| formula | symmetry | functional | result |
|---|---|---|---|
| Zr3Ir2PdZn2Al | Amm2 | DFT (r2SCAN) | C11 159 GPa; C12 145 GPa; C13 151 GPa; C22 237 GPa; C23 114 GPa; C33 229 GPa |
| iron orthotitanate | C2/c | r²SCAN+U | C11 235 GPa; C12 139 GPa; C13 106 GPa; C22 261 GPa; C23 110 GPa; C33 254 GPa |
| Sr₂CoB₁₀ (strontium cobalt boride) | Pbam | DFT (r2SCAN) | C11 335 GPa; C12 97.6 GPa; C13 41.2 GPa; C22 347 GPa; C23 38.2 GPa; C33 405 GPa |
| LiBaAlF₆ (lithium barium aluminum fluoride) | P2₁/c | DFT (r2SCAN) | C11 106 GPa; C12 44.7 GPa; C13 54.9 GPa; C22 43.9 GPa; C23 16.0 GPa; C33 88.1 GPa |
| YbFeGe (ytterbium iron germanide) | C2/m | DFT (r2SCAN) | C11 120 GPa; C12 28.8 GPa; C13 16.7 GPa; C22 62.3 GPa; C23 48.2 GPa; C33 122 GPa |
| C₃H₁₀ClN₃S | P-1 | r²SCAN+rVV10 | C44 3.9 GPa; C55 9.2 GPa; C66 11.6 GPa; C14 -1.3 GPa; C15 5.6 GPa; C16 -0.3 GPa |
| LaNiAu | C2/m | DFT (r2SCAN) | C46 -2.0 GPa |
| MgTi₂Ir₂ intermetallic | P4/mbm | DFT (r2SCAN) | C11 238 GPa; C12 169 GPa; C13 102 GPa; C33 357 GPa; C44 44.5 GPa; C66 62.8 GPa |
| Mn2RhAu6 | C2/m | DFT (r2SCAN) | C44 61.7 GPa; C55 36.9 GPa; C66 64.4 GPa; C15 -4.6 GPa; C25 6.0 GPa; C35 -2.2 GPa |
| BaCrCuAs₂ (barium chromium copper arsenide) | I-4m2 | DFT (r2SCAN) | C11 111 GPa; C12 22.1 GPa; C13 46.2 GPa; C33 79.7 GPa; C44 31.3 GPa; C66 27.1 GPa |
| C₄H₇Al₃FN₂O₁₂P₃ | P-1 | r²SCAN+rVV10 | C45 0.6 GPa; C46 -0.2 GPa; C56 1.6 GPa |
| Lu₅Y₃O₁₂ (lutetium yttrium oxide) | I2₁2₁2₁ | DFT (r2SCAN) | C11 238 GPa; C12 118 GPa; C13 118 GPa; C22 239 GPa; C23 118 GPa; C33 238 GPa |